Simulation summary

| Crystal | Space group | Theory | Remark | Result |
|---|---|---|---|---|
| Al2RuCu2 | I4/mmm | MACE-MPA-0 (machine-learned potential) | - | cell volume V 131.2 Å³; number of formula units Z 2 |
| SrSiC3 | P6/mmm | r²SCAN | - | cell volume V 149.3 Å³; number of formula units Z 2 |
| Cs2AuBi | P-3m1 | r²SCAN+rVV10 | - | cell volume V (Z = 1) 188.0 Å³ |
| TiMnAl | Amm2 | r²SCAN | - | cell volume V (Z = 8) 364.1 Å³ |
| CaIn6Ga | P4/mmm | r²SCAN | - | cell volume V (8 atoms) 202.3 Å³ |
| NaBaAs | P-62m | r²SCAN | - | cell volume V (9 atoms) 272.4 Å³; volume per atom 30.27 Å³ |
| YCu2P2 | P-3m1 | r²SCAN | - | cell volume V (5 atoms) 84.10 Å³ |
| Ge2Si2C | Cm | r²SCAN | - | cell volume V 336.4 Å³; number of atoms in the cell 20 |
| Ba3P2S8 | P-3m1 | PBEsol | - | cell volume V 322.0 Å³; number of atoms in the cell 13; volume per atom 24.77 Å³ |
| Sc3GaN4 | P-6m2 | PBEsol | - | cell volume V 101.4 Å³; number of formula units Z 1 |
| MoAl5 | R32 | EAM (force field) | doubtful: it relaxed to a cell whose proportions differ from the given one's by over 8% | cell volume V (hexagonal axes) 309.2 Å³; number of formula units Z 3; volume per atom 17.18 Å³ |
| Pb5Se2Te3 | R-3m | r²SCAN+rVV10 | - | cell volume V (hexagonal axes, 30 atoms) 959.3 Å³ |
| Ra3(AsO4)2 | P-3m1 | r²SCAN | - | cell volume V 235.4 Å³; number of atoms in the cell 13 |
| ScZr2NbO8 | I-4 | PBEsol | - | cell volume V 262.1 Å³; number of formula units Z 2 |
| In | Im-3m | MACE-MPA-0 (machine-learned potential) | - | cell volume V 55.00 Å³; number of atoms in the cell 2 |
| ScAlGe | Cmcm | PET-OMat-S (machine-learned potential) | - | cell volume V (Z = 4) 218.2 Å³ |
| CdHg2Zn2Te5 | R3m | PBEsol | - | cell volume V (hexagonal axes) 952.8 Å³; number of formula units Z 3 |
| ZrO2 | Pnma | r²SCAN+D3(BJ)-ATM | - | cell volume V (Z = 4) 140.9 Å³ |
| Ti2W2CoCu3 | I4mm | vdW-DF | - | cell volume V (16 atoms) 231.8 Å³ |
| BaCaTi2O6 | R3m | PBE | - | cell volume V (hexagonal axes, 30 atoms) 380.4 Å³ |
| W5Mo3 | P4/mmm | r²SCAN+SOC | - | cell volume V 126.4 Å³; number of atoms in the cell 8 |
| MoSn2Te6 | C2/m | rev-vdW-DF2 | - | cell volume V (18 atoms) 531.3 Å³; volume per atom 29.52 Å³ |
| TlBaF5 | C2/c | r²SCAN+rVV10 | - | cell volume V (Z = 4) 407.1 Å³ |
| HfSnGe2O8 | C2/m | PET-OMAD-S (machine-learned potential) | - | cell volume V (Z = 2) 260.4 Å³ |